Computed values

DFT-r2SCAN gives Na5Sm4Si4O16F (No. 82) a static relative permittivity of 12.
DFT-PBE predicts that zabuyelite (Li2CO3) (No. 15) has a static relative permittivity of 6. Measurements on it find a static permittivity of 4.9 (291 K, at 200 kHz).